Within r2SCAN meta-GGA, Hf6NiAlSb in P-6 is found to have a unit cell volume (Z = 1) of 179.8 Å³. Within SevenNet-0 (machine-learned potential), modified-fluorite ruthenium(IV) oxide is found to have a unit cell volume (Z = 4) of 117.5 Å³.